First-principles data

Formula  Space group  Functional  G-modulus [GPa]  Modulus of elasticity [GPa]  Negative ratio of transverse to axial strain  Mass per unit volume [g/cm³]  K [GPa]  Ranganathan–Ostoja-Starzewski anisotropy index
BaMg$_5$Cu$_2$  Immm  r2SCAN meta-GGA  16.2  42.6  0.31  3.38  37.4  1.0
SrAgSbSe$_3$  P2$_1$/m  r2SCAN+rVV10  20.7  53.7  0.29  5.86  40.9  1.4